Computed values

Y6In2N in Fm-3m by DFT-r2SCAN -> L* 76, a* value 7, CIE b* 2, C*_ab 7
LaNi2Pt3 in P6/mmm by DFT-r2SCAN -> L* 82, a* value 4, CIE b* 2, C*_ab 5
Sr2Ag5Al5 in Amm2 by DFT-r2SCAN -> L* 82, a* value -1, CIE b* 1, C*_ab 2
Hf4AgIn5 in P4/mmm by DFT-r2SCAN -> L* 77, a* value 2, CIE b* 1, C*_ab 2
Sc6As3P2Se in C2/m by DFT-r2SCAN -> L* 69, a* value -1, CIE b* 2, C*_ab 2
VRuIr2 in P4/mmm by DFT-r2SCAN -> L* 86, a* value -1, CIE b* -3, C*_ab 3
SrSc4Cu5 in P4/mmm by DFT-r2SCAN -> L* 70, a* value 6, CIE b* 11, C*_ab 12
Sr2Ag5Zn5 in Pmmm by DFT-r2SCAN -> L* 89, a* value -1, CIE b* 7, C*_ab 7
YCo2Zn5 in Immm by DFT-r2SCAN -> L* 85, a* value 0.00, CIE b* 6, C*_ab 6
Pt3Cu4Zn in Immm by DFT-r2SCAN -> L* 85, a* value 0.00, CIE b* 4, C*_ab 4
L12 NpGa3 by DFT-r2SCAN -> L* 85, a* value -2, CIE b* 3, C*_ab 4
La2PtS in R-3m by r²SCAN+rVV10 -> L* 48, a* value 9, CIE b* -13, C*_ab 15
RhAuIn2 in P4/mmm by DFT-r2SCAN -> L* 81, a* value -3, CIE b* 7, C*_ab 8
Sn6SbTe3S2 in C2/m by r²SCAN+rVV10 -> L* 87, a* value -1, CIE b* 1, C*_ab 1
MnFeCoGe in F-43m by DFT-r2SCAN -> L* 74, a* value 0.00, CIE b* -9, C*_ab 9
Sc4Ir2PdZn in R-3m by DFT-r2SCAN -> L* 71, a* value 1, CIE b* 10, C*_ab 10
Pd5Pt2Cu4 in C2/m by DFT-r2SCAN -> L* 84, a* value 1, CIE b* 5, C*_ab 5
Hf3Pd2Si3 in Cmcm by DFT-r2SCAN -> L* 75, a* value 3, CIE b* 1, C*_ab 3
LaMgRu2Ge2 in P4mm by DFT-r2SCAN -> L* 75, a* value -4, CIE b* 3, C*_ab 4
Ni2RhGa in P4/mmm by DFT-r2SCAN -> L* 81, a* value -3, CIE b* 1, C*_ab 3
BaAu4Al4 in I4/m by DFT-r2SCAN -> L* 81, a* value 2, CIE b* 0.00, C*_ab 2
Ca2Zn3Sn in Fmmm by DFT-r2SCAN -> L* 82, a* value -1, CIE b* 12, C*_ab 12
Sr2Ga3Si in P-6m2 by DFT-r2SCAN -> L* 67, a* value 4, CIE b* -14, C*_ab 14
La4ZnSe3 in I4/mmm by r²SCAN+rVV10 -> L* 67, a* value 3, CIE b* 24, C*_ab 24
HfTiSbP in P-3m1 by DFT-r2SCAN -> L* 73, a* value 3, CIE b* 0.00, C*_ab 3
Hf3Cu2Ga4 in C2/m by DFT-r2SCAN -> L* 74, a* value 0.00, CIE b* 4, C*_ab 4
Zr4ON in C2/c by DFT-r2SCAN -> L* 78, a* value 0.00, CIE b* 2, C*_ab 2
NiIr3 in Cmmm by DFT-r2SCAN -> L* 89, a* value 0.00, CIE b* 3, C*_ab 3
TaPd8 in I4/mmm by DFT-r2SCAN -> L* 81, a* value 2, CIE b* -1, C*_ab 2
Y4Ag3Au2 in P-3m1 by DFT-r2SCAN -> L* 79, a* value -3, CIE b* 20, C*_ab 20
Ca2Pt3CuAs4 in P-4m2 by DFT-r2SCAN -> L* 71, a* value 10, CIE b* 12, C*_ab 15
MgV6Ge6 in P6/mmm by DFT-r2SCAN -> L* 74, a* value -1, CIE b* 3, C*_ab 3